{"formula": "K2CdGeSe4", "sg": "I-42m", "xc": "HSE06", "computed band gap [eV]": 2.66}